First-principles data

Sn<sub>2</sub>Si<sub>4</sub>C<sub>3</sub>Ge<sub>3</sub> (No. 25), ε<sub>biax</sub> = +1% in the (010) plane by DFT (r2SCAN) → longest distance from Sn to its first shell of neighbours 2.274 Å, strain normal to the (010) plane -0.514 %
LiLuSeTe (P3m1) by r2SCAN+rVV10 (remark: doubtful) → mean electron mass 0.74 electron masses
PtRu (No. 129), aluminum incorporated on the platinum sublattice, on 1 of 16 sublattice sites by DFT (r2SCAN) → lattice constant a 2.711 Å, lattice constant c 7.815 Å, mean distance from the doped site to its 12 nearest neighbours 2.753 Å, change in volume per atom -0.246 %
InNi<sub>2</sub>Ca<sub>2</sub> (No. 71) by DFT (r2SCAN) → field gradient Vzz (Ca) -1.94 ×10²¹ V/m², field gradient's asymmetry (Ca) 0.99, quadrupole coupling size (Ca) 1.91 MHz, highest NQR line (Ca) 0.367 MHz, field gradient Vzz (Ni) -1.83 ×10²¹ V/m², field gradient's asymmetry (Ni) 0.70
amorphous Sb21Si16Te56.7Se6.3 by hybrid DFT (HSE06) (remark: a learned potential made the glass) → calculated gap without tail states 1.602 eV
ordered Hf<sub>0.5</sub>Zr<sub>0.5</sub> (No. 51) by DFT (r2SCAN) → net moment 0.00 μB per atom
PbSr<sub>2</sub>O<sub>4</sub> (No. 11), at the lattice parameters of Sr<sub>2</sub>GeO<sub>4</sub> by DFT-PBEsol → lowest optical phonon at the zone centre (negative if imaginary) -155.9 cm⁻¹, mean electronic relative permittivity 4.261, long-wavelength refractive index (mean over directions) 2.064
CoBr<sub>2</sub>·2H<sub>2</sub>O (No. 12) by hybrid DFT (HSE06) → sizes of the largest moments within atomic spheres (Co) 2.57 μB
Sc<sub>2</sub>S<sub>3</sub> (No. 62), at a temperature of 600 K by DFT (r2SCAN) → cubic forces at classical thermal displacements percent of harmonic 24, four phonon percent of heat carrying phonons scattering 14, tunnelling percent of conductivity 43
Al<sub>2</sub>Ti<sub>2</sub>N (No. 166) by DFT (r2SCAN) → energy of formation -0.98 eV per atom
BiBa<sub>6</sub>Se<sub>2</sub>At<sub>3</sub> (No. 12) by r2SCAN+rVV10 → electrons per atom (filled shells, Ba 5p) 5.9, band centre from the Fermi level (filled shells, Ba 5p) -15.01 eV, electrons per atom (filled shells, Bi 6s) 1.8, band centre from the Fermi level (filled shells, Bi 6s) -10.61 eV, electrons per atom (filled shells, Bi 6p) 5.0, band centre from the Fermi level (filled shells, Bi 6p) -2.11 eV
SnScCuSe<sub>3</sub> (No. 12) by DFT (r2SCAN) → field gradient Vzz (Cu) -1.30 ×10²¹ V/m², field gradient's asymmetry (Cu) 0.99, quadrupole coupling size (Cu) 6.89 MHz, highest NQR line (Cu) 3.97 MHz, field gradient Vzz (Sc) 1.03 ×10²¹ V/m², field gradient's asymmetry (Sc) 0.47
D019 ZrNi3 (P63/mmc), neutral Zr vacancy, Zr-rich by DFT (r2SCAN) (remark: ends as Ni on Zr's site beside a vacancy of Ni) → unrelaxed formation energy 5.11 eV
amorphous Si95H5 at 2.381 g/cm³ by r2SCAN+rVV10 (remark: a learned potential made the glass) → Cahill-Pohl minimum thermal conductivity at 300 K 1.1 W/(m K), Cahill-Pohl minimum thermal conductivity at high temperature 1.3 W/(m K), longitudinal speed of sound 7.80 km/s, transverse speed of sound 4.41 km/s
ZnIr<sub>2</sub>Mg<sub>8</sub> (No. 12) by DFT (r2SCAN) → elastic constant (C11) 112 GPa, elastic constant (C12) 34.3 GPa, elastic constant (C13) 31.0 GPa, elastic constant (C22) 127 GPa, elastic constant (C23) 50.7 GPa, elastic constant (C33) 112 GPa
TlLi<sub>3</sub> (No. 225), ε<sub>biax</sub> = -0.5% in the (111) plane by PET-OMAD-S (machine-learned potential) → energy relative to the unstrained cell 0.192 meV/atom, mean in-plane stress, positive in tension -0.334 GPa